DFT results

Calculations on magnesium arsenide [Pn3̄m] with DFT-LDA yield a unit-cell volume of 232.3 Å³ and a number of formula units Z of 2.
Calculations on the potassium lead selenide K₂Pb₂Se₃ [C2/m] with PET-OMat-S (machine-learned potential) yield a unit cell volume of 534.3 Å³ and a number of atoms in the cell of 14.
With HSEsol, we obtain for the Pt-Ag-Cu compound Pt₃Ag₂Cu [P3̄m1] a volume of the unit cell of 88.74 Å³ and a number of formula units Z of 1.
With HSE06 hybrid DFT, we obtain for CsLaSTe [R3m] a cell volume V (hexagonal axes) of 451.8 Å³ and a number of formula units Z of 3.